First-principles data

r2SCAN predicts that BaMg$_2$In$_2$ (P4/nmm) has a Ba 5d contribution to N(E$_F$) in states per eV per Ba atom of 0.70, an In 5s contribution to N(E$_F$) in states per eV per In atom of 0.045 and an In 5p contribution to N(E$_F$) in states per eV per In atom of 0.82.